DFT results

According to SevenNet-0 (machine-learned potential), P substituting for C in TiNb2C2 (space group C2/c) (1 in 12) has a ΔE_sub of 0.48 eV.
According to DFT (r2SCAN), SrPtSbO6 (space group P312) (at 600 K) has a median mean free path Λ of thermal energy carriers of 14 nm, a κ-weighted median phonon speed of 2.3 km s⁻¹ and a median heat-carrier lifetime of 5.8 ps.
According to DFT (r2SCAN), Cr2AlB2 (space group No. 127) has an orbital-resolved DOS at EF for Cr 3d (eV⁻¹ per Cr atom) of 0.95, an orbital-resolved DOS at EF for Al 3p (eV⁻¹ per Al atom) of 0.066 and an orbital-resolved DOS at EF for B 2p (eV⁻¹ per B atom) of 0.046.
According to DFT-PBEsol, Sc4Sb4SeS3 (space group No. 107) has a heat of formation of -1.12 eV atom⁻¹.